At the r²SCAN+rVV10 level, Sr4ON2 (Cmc21) shows a cell volume (Z = 4) of 552.2 Å³.

At the r2SCAN level, Hf2ZnN (P63/mmc) shows a cell volume of 124.2 Å³, a number of atoms in the cell of 8 and a volume per atom of 15.53 Å³.